Computed values

We ran HSE06 hybrid DFT on spinel ZnAl2Se4 and found that its cell volume (56 atoms) is 1189 Å³.

When CoNiSi2As2 in R3m is calculated with GGA-PBE, the cell volume (hexagonal axes, Z = 3) is 268.3 Å³.

When Mg6ZrO8 in Fm-3m is calculated with GGA-PBEsol, the cell volume (60 atoms) is 630.2 Å³.

We ran GGA-PBE on α-Al2O3 in R-3c and found that its cell volume (hexagonal axes, 30 atoms) is 264.0 Å³.

We ran PET-OMat-S (machine-learned potential) on Ti5Ni2Si2Ge2 in P3m1 and found that its cell volume (Z = 1) is 169.0 Å³.

We ran DFT-LDA on ScMo2Al2In2 in Imm2 and found that its cell volume (Z = 2) is 245.2 Å³.

When Ni2BeB2 in Cmmm is calculated with GGA-PBE, the cell volume is 81.80 Å³, the number of formula units Z is 2 and the volume per atom is 8.180 Å³.

We ran r2SCAN+SOC on RhPt2Cu4Ni in I4/mmm and found that its cell volume (16 atoms) is 203.4 Å³.

We ran PET-MAD-S 1.6 (machine-learned potential) on Pb3S2I2 in C2/m and found that its cell volume (Z = 2) is 501.3 Å³ and its volume per atom is 35.81 Å³.

When TlAl3Te5 in P21 is calculated with r2SCAN+rVV10, the cell volume is 601.7 Å³ and the number of atoms in the cell is 18.

We ran SG4 on GeB in Iba2 and found that its cell volume (16 atoms) is 203.2 Å³.

When SnS in P21/m is calculated with vdW-DF-cx, the cell volume (4 atoms) is 93.60 Å³.

When BiMgTaO6 in P-421m is calculated with r2SCAN meta-GGA, the cell volume is 217.6 Å³ and the number of formula units Z is 2.

We ran DFT-LDA on polar orthorhombic ZrO2 and found that its cell volume is 131.4 Å³ and its number of formula units Z is 4.

When Li32Ta31VO64 in P-6m2 is calculated with r2SCAN meta-GGA, the cell volume (128 atoms) is 1208 Å³.

When LaRh2Al3 in Cmcm is calculated with r2SCAN meta-GGA, the cell volume (Z = 4) is 442.1 Å³.

When HfIr2Ga in Fmmm is calculated with SevenNet-l3i5 (machine-learned potential), the cell volume is 252.1 Å³ and the number of atoms in the cell is 16.

We ran rev-vdW-DF2 on ScBiSb2S3Te3 in Pm and found that its cell volume (10 atoms) is 286.2 Å³.

We ran PET-MAD-S 1.6 (machine-learned potential) on La5Ag4Cu in P4/mmm and found that its cell volume is 265.3 Å³ and its number of formula units Z is 1.

When Hf2InN in P63/mmc is calculated with MS1, the cell volume (Z = 2) is 132.1 Å³.

When BaCu2S2 in P-3m1 is calculated with r2SCAN meta-GGA, the cell volume (5 atoms) is 100.3 Å³.

We ran r2SCAN+U on LiVMoO6 in Cm and found that its cell volume is 209.2 Å³ and its number of formula units Z is 2.

When Co2Pt3 in I4/mmm is calculated with GGA-PBEsol, the cell volume (Z = 2) is 133.9 Å³ and the volume per atom is 13.39 Å³.

When SrMgH4 in Cmc21 is calculated with r2SCAN meta-GGA, the cell volume (Z = 4) is 297.4 Å³.

We ran GGA-PBEsol on Sn2GeSiO8 in Cmm2 and found that its cell volume is 247.6 Å³, its number of formula units Z is 2 and its volume per atom is 10.32 Å³.

When IrCuAl4 in P4/mcc is calculated with OFR2, the cell volume (12 atoms) is 184.7 Å³ and the volume per atom is 15.40 Å³.

We ran r2SCAN meta-GGA on WPb3S4Se4 in R3m and found that its cell volume (hexagonal axes, 36 atoms) is 1124 Å³.

When PtPd in Pmmn is calculated with SevenNet-l3i5 (machine-learned potential), the cell volume is 62.07 Å³ and the number of atoms in the cell is 4.

When ZrGa2 in Fd-3m is calculated with GGA-PBE, the cell volume is 416.9 Å³ and the number of formula units Z is 8.

When LuCdGe in P63mc is calculated with GGA-PBE (remark: doubtful), the cell volume (Z = 2) is 129.2 Å³ and the volume per atom is 21.54 Å³.

When Li3Cu4S4 in P2/m is calculated with r2SCAN+rVV10, the cell volume (11 atoms) is 162.6 Å³.

When BaYCuS3 in Cmcm is calculated with optPBE-vdW, the cell volume is 562.2 Å³ and the number of formula units Z is 4.